Simulation summary

Formula, Space group, Theory, Result
CaAlLaAg, P4mm, r²SCAN+SOC, cell volume V (Z = 1) 105.9 Å³; volume per atom 26.47 Å³
In2Se, P63/mmc, PET-OMat-S (machine-learned potential), cell volume V 180.9 Å³; number of formula units Z 2